{"compound": "Ba2SiSe3S", "space_group": "P21, No. 4", "method": "HSE06", "cell volume V [Å³]": 419.4, "number of atoms in the cell": 14, "volume per atom [Å³]": 29.95}
{"compound": "HgCdS2", "space_group": "R3m, No. 160", "method": "HSE06", "cell volume V (hexagonal axes) [Å³]": 617.5, "number of formula units Z": 6}